First-principles data

- (011) C$_5$H$_6$O$_6$U surface [P2$_1$/c, no. 14], O termination above a half layer of O and H: r2SCAN+rVV10 filled surface states above valence top 1.32 eV, empty surface states below conduction bottom 0.17 eV, tensile surface stress averaged over directions 0.3 N/m
- (101) Ba$_8$Bi$_4$OF$_2$ surface [I4/mmm, no. 139], a half layer of BaO termination above Ba: r2SCAN+rVV10 filled surface states above valence top 0.14 eV, tensile surface stress averaged over directions 0.3 N/m
- strontianite (strontium carbonate), (100) surface plane, CO$_3$ termination above 2 Sr: r2SCAN filled surface states above valence top 0.55 eV, tensile surface stress averaged over directions 0.2 N/m
- SrMnO3 [C2221], (110) surface, ending in Sr over O: r2SCAN+U filled surface states above valence top 0.12 eV, empty surface states below conduction bottom 0.26 eV, tensile surface stress averaged over directions 0.2 N/m
- (10$\bar{1}$) gamma-barium metaphosphate surface, 2 O termination above O: r2SCAN filled surface states above valence top 0.57 eV, tensile surface stress averaged over directions 0.2 N/m
- (010) kotoite-type nickel orthoborate surface, O termination above a half layer of B, 2 O and 3 Ni: r2SCAN+U filled surface states above valence top 1.76 eV, empty surface states below conduction bottom 0.62 eV, tensile surface stress averaged over directions -0.5 N/m